monoclinic Sn₃Zn₂O₈ (space group C2/m, monoclinic) by r2SCAN meta-GGA → volume of the conventional unit cell 321.4 Å³, number of formula units Z 2
rhombohedral KO₃Br (space group R3m, rhombohedral) by DFT (PBEsol) → volume of the conventional unit cell (hexagonal axes) 249.7 Å³, number of atoms in the cell 15, volume per atom 16.65 Å³
orthorhombic NbHf₂Zr (space group Pmm2, orthorhombic) by r2SCAN meta-GGA → volume of the conventional unit cell (Z = 1) 85.84 Å³
MnCu5 (space group Cmmm) by PET-OMat-S (machine-learned potential) → volume of the conventional unit cell (Z = 2) 146.4 Å³
monoclinic MoWSe₃Te (space group C2/m, monoclinic) by r2SCAN+D3(BJ) → volume of the conventional unit cell 522.1 Å³, number of formula units Z 4
Sn2BO3Br (space group P321) by r2SCAN meta-GGA → volume of the conventional unit cell 136.5 Å³, number of formula units Z 1
orthorhombic Cu₂Sr₂O₅ (space group Pbam, orthorhombic) by PET-OMAD-S (machine-learned potential) → volume of the conventional unit cell (Z = 2) 218.1 Å³
monoclinic GaIn₂Ag₃Te₆ (space group C2, monoclinic) by r2SCAN0 → volume of the conventional unit cell 780.1 Å³, number of atoms in the cell 24
tetragonal yttrium pyrogermanate by r2SCAN meta-GGA → volume of the conventional unit cell 576.2 Å³, number of atoms in the cell 44, volume per atom 13.10 Å³
rhombohedral Hf₃WS₄Se₄ (space group R3m, rhombohedral) by PET-MAD-S 1.6 (machine-learned potential) → volume of the conventional unit cell (hexagonal axes, 36 atoms) 829.9 Å³
Ga2Al5As7 (space group C2) by PET-OMat-S+D3(BJ) (machine-learned potential) → volume of the conventional unit cell 639.0 Å³, number of atoms in the cell 28, volume per atom 22.82 Å³
CuAu-ordered AlGaN₂ by HSE06 hybrid DFT → volume of the conventional unit cell (4 atoms) 43.52 Å³
monoclinic IrSiAs₃ (space group P2₁, monoclinic) by r2SCAN meta-GGA → volume of the conventional unit cell (10 atoms) 185.0 Å³, volume per atom 18.50 Å³
K5AuCl4 (space group C2/m) by HSE06 hybrid DFT → volume of the conventional unit cell 669.2 Å³, number of formula units Z 2
monoclinic MgSiO₅C (space group Pc, monoclinic) by r2SCAN+rVV10 → volume of the conventional unit cell 327.0 Å³, number of atoms in the cell 32
tetragonal AlPt₃ (space group I4/mcm, tetragonal) by HSE06 hybrid DFT → volume of the conventional unit cell 234.1 Å³, number of atoms in the cell 16, volume per atom 14.63 Å³
Rb2ZnSeSO6 (space group R-3m) by DFT (PBE) → volume of the conventional unit cell (hexagonal axes) 1082 Å³, number of formula units Z 6
orthorhombic Hg₃La₁₁N₅ (space group Amm2, orthorhombic) by r2SCAN meta-GGA → volume of the conventional unit cell (38 atoms) 956.5 Å³
orthorhombic NbRbB₂O₆ (space group Pmn2₁, orthorhombic) by r2SCAN meta-GGA → volume of the conventional unit cell (20 atoms) 281.2 Å³
hexagonal PdFeS₂ (space group P6̄m2, hexagonal) by r2SCAN+rVV10 → volume of the conventional unit cell 62.76 Å³, number of atoms in the cell 4
trigonal HfSi₅C₃Ge₃ (space group P3m1, trigonal) by DFT (PBEsol) → volume of the conventional unit cell 175.4 Å³, number of formula units Z 1
orthorhombic HfMgAg₂O₄ (space group Pnnm, orthorhombic) by r2SCAN meta-GGA → volume of the conventional unit cell (16 atoms) 216.8 Å³
rhombohedral Nb₂LiKO₆ (space group R3, rhombohedral) by r2SCAN meta-GGA → volume of the conventional unit cell (hexagonal axes) 376.5 Å³, number of formula units Z 3
tetragonal C₁₀H₆CaN₄O₄ (space group I4₁/amd, tetragonal) by r2SCAN+rVV10 → volume of the conventional unit cell (100 atoms) 1071 Å³